DFT results

Formula; Space group; Method; Result
Cs3NaW2O8; No. 164; r²SCAN; volume of the conventional unit cell (14 atoms) 289.2 Å³
Cd3H4O5; No. 164; MACE-MPA-0+D3(BJ) (machine-learned potential); "volume of the conventional unit cell 131.3 Å³; number of atoms in the cell 12"